CaCuP [#194], calcium-on-copper antisite, Δμ at the growth limit of lowest defect ΔHf by r2SCAN with HSE06 band edges => formation energy for EF in the middle of the band gap 2.56 eV